DFT (LDA) predicts that TaIrCoAl (R3m) (-2% biaxial strain in the (110) plane) has a magnetic moment of 0.00 μB per atom.
DFT (r2SCAN) predicts that Ba2Yb(BO3)2Cl(101) surface (P2_1/m) (outermost layer Cl, subsurface 2 O) has a surface energy per unit area of 0.54 J/m2.